Task: estimate the r²SCAN+rVV10 result for Sc₂Te₆Tl₃Tm (No. 12).
Answer: electron effective mass along the a axis 0.53 m0, me* along b 0.58 m0 and effective electron mass along c* 19 m0

Task: estimate the GGA-PBEsol result for the neutral point defect V(Pt) (site 6 of 8) in Co₃Fe₅Pt₈ (No. 6) (calculated in a cell of 32 atoms).
Answer: electronic DOS in a window of about ±0.4 eV centered on the Fermi energy 0.912 states/eV per atom, spin polarisation near the Fermi level -45.90 %, total magnetic moment per cell 45.89 μ_B and largest local magnetic moment (spin contribution) 3.027 μ_B

Q: What does r²SCAN give for As₃BaPd₄ (No. 123)?
A: The hyperbolic bandwidth is 0.00 eV and the mean imaginary part of the interband dielectric function from 800 to 2500 nm is 30.

Q: What does r²SCAN give for Al₂CaPt₂ (No. 139)?
A: The DOS at the Fermi level is 0.39 per eV per atom.

Task: estimate the r²SCAN result for BaBiNiO₆ (No. 149).
Answer: ρ 6.028 g/cc, average nearest-neighbour interatomic distance 1.977 angstrom, unit-cell parameter a 5.242 angstrom, cell length c 5.799 angstrom and average nearest-neighbor distance at the 6-coordinate Ni site 1.858 angstrom

Task: estimate the PET-OMat-S+D3(BJ) (machine-learned potential) result for BaCaAs2 (P-6m2) (-1% uniaxial strain along [1-100]).
Answer: V/N 30.7 Å^3/atom

Task: estimate the r²SCAN result for O₅Si₂Sr (No. 64).
Answer: calculated direct band gap 5.20 eV

Q: What does r²SCAN give for Ba₂InRh₄Sn₃ (No. 115)?
A: The ratio of absorption cross-section to particle volume for a small sphere suspended in water at wavelengths of 400 to 700 nm is 26 μm²/μm³ and the ratio of absorption cross-section to particle volume for a small sphere suspended in water at wavelengths of 700 to 1350 nm is 6.4 μm²/μm³.